tetragonal Na4OBrI in I4mm by PBEsol => unit-cell volume 320.4 Å³, number of atoms in the cell 14